DFT results

[r²SCAN+rVV10] HfSe₂ monolayer/Y (0001) interface (remark: the sheet didn't stay whole): ideal work of separation (unrelaxed) = 2.39 J/m2, interlayer distance = 2.01 angstrom, contact work function = 3.24 eV, vacuum level shift on adding the 2D layer = 1.46 eV